{"formula": "NbS2I2", "sg": "No. 2", "xc": "r2SCAN+rVV10", "volume of the conventional unit cell [Å³]": 288.3, "number of atoms in the cell": 10}
{"formula": "SnTiBa2O6", "sg": "No. 25", "xc": "DFT-PBE", "volume of the conventional unit cell [Å³]": 140.0, "number of formula units Z": 1}
{"formula": "LaPt5Sb", "sg": "R-3", "xc": "DFT (r2SCAN)", "volume of the conventional unit cell (hexagonal axes, 42 atoms) [Å³]": 790.9}
{"formula": "Ba2ZrSnO6", "sg": "Fm-3m", "xc": "DFT-PBEsol", "volume of the conventional unit cell [Å³]": 572.0, "number of formula units Z": 4, "volume per atom [Å³]": 14.30}
{"formula": "GaCu2S3", "sg": "No. 44", "xc": "DFT (r2SCAN)", "volume of the conventional unit cell [Å³]": 218.3, "number of formula units Z": 2}
{"formula": "Fe3Co2Pd7", "sg": "P-4m2", "xc": "DFT-PBEsol", "volume of the conventional unit cell [Å³]": 159.4, "number of formula units Z": 1}
{"formula": "Cr3P2", "sg": "P4/mbm", "xc": "DFT-PBEsol", "volume of the conventional unit cell [Å³]": 114.7, "number of atoms in the cell": 10, "volume per atom [Å³]": 11.47}
{"formula": "aragonite CaCO3", "sg": "No. 62", "xc": "DFT-PBEsol", "volume of the conventional unit cell [Å³]": 222.6, "number of formula units Z": 4}
{"formula": "α-MnSO4", "xc": "DFT (r2SCAN)", "volume of the conventional unit cell (Z = 4) [Å³]": 289.4}
{"formula": "SrGe2", "sg": "No. 166", "xc": "MACE-MPA-0 (machine-learned potential)", "volume of the conventional unit cell (hexagonal axes) [Å³]": 240.4, "number of formula units Z": 3, "volume per atom [Å³]": 26.71}
{"formula": "IrCaO3", "sg": "No. 63", "xc": "DFT-PBE", "volume of the conventional unit cell (Z = 4) [Å³]": 232.5}
{"formula": "Ga2Ni2La", "sg": "No. 139", "xc": "DFT-PBEsol", "volume of the conventional unit cell (10 atoms) [Å³]": 171.1}
{"formula": "RhAgS2", "sg": "No. 160", "xc": "r2SCAN+rVV10", "volume of the conventional unit cell (hexagonal axes) [Å³]": 214.8, "number of atoms in the cell": 12}
{"formula": "AuCuTe2", "sg": "No. 156", "xc": "DFT (LDA)", "volume of the conventional unit cell [Å³]": 103.0, "number of atoms in the cell": 4, "volume per atom [Å³]": 25.75}
{"formula": "Ga5FeSc", "sg": "No. 123", "xc": "DFT (r2SCAN)", "volume of the conventional unit cell (Z = 1) [Å³]": 113.4}
{"formula": "GaAlCu2Se4", "sg": "No. 82", "xc": "DFT-PBEsol", "volume of the conventional unit cell (16 atoms) [Å³]": 343.0}
{"formula": "Lu2Sc6CN", "sg": "No. 225", "xc": "DFT (r2SCAN)", "volume of the conventional unit cell [Å³]": 808.6, "number of atoms in the cell": 40}
{"formula": "Cu3AsSe2S2", "sg": "No. 5", "xc": "r2SCANh", "volume of the conventional unit cell [Å³]": 313.8, "number of atoms in the cell": 16}
{"formula": "Fe2BiTiO6", "sg": "No. 146", "xc": "SevenNet-l3i5 (machine-learned potential)", "volume of the conventional unit cell (hexagonal axes, 30 atoms) [Å³]": 365.9, "volume per atom [Å³]": 12.20}
{"formula": "NbTa2Se3", "sg": "No. 155", "xc": "SevenNet-l3i5 (machine-learned potential)", "volume of the conventional unit cell (hexagonal axes) [Å³]": 332.2, "number of formula units Z": 3, "volume per atom [Å³]": 18.45}
{"formula": "SnF2", "sg": "No. 76", "xc": "HSE06+D3", "volume of the conventional unit cell [Å³]": 259.0, "number of atoms in the cell": 12}
{"formula": "Ga2SiO5", "sg": "Pnnm", "xc": "SevenNet-l3i5+D3(BJ) (machine-learned potential)", "volume of the conventional unit cell (Z = 4) [Å³]": 379.6, "volume per atom [Å³]": 11.86}
{"formula": "TiSnBr6", "sg": "No. 12", "xc": "DFT (LDA)", "volume of the conventional unit cell (16 atoms) [Å³]": 454.8}
{"formula": "orthorhombic SiSe2", "xc": "HSE06+D3", "volume of the conventional unit cell (Z = 4) [Å³]": 315.1}